DFT results

| Crystal | Space group | Case | Functional | Remark | Energy barrier for H2 dissociation from the molecularly adsorbed state (r²SCAN) [eV] | Dissociative adsorption barrier of gas-phase H2 (r2SCAN) [eV] | r2SCAN TS energy for H2 dissociation relative to the gas-phase molecule and clean surface [eV] |
|---|---|---|---|---|---|---|---|
| LiMgNiZn3 | P6_3mc, #186 | (10-10) facet | r²SCAN | on (10−10), next to Li, Mg and Zn | 0.53 | 0.48 | 0.48 |